{"formula": "HgP2Ru", "sg": "R3m, #160", "xc": "PBE", "volume of the conventional unit cell (hexagonal axes, 12 atoms) [Å³]": 255.0, "volume per atom [Å³]": 21.25}
{"formula": "Cs8Cu3Li5Te8", "sg": "Pm, #6", "xc": "HSE06+D3", "volume of the conventional unit cell [Å³]": 800.6, "number of atoms in the cell": 24}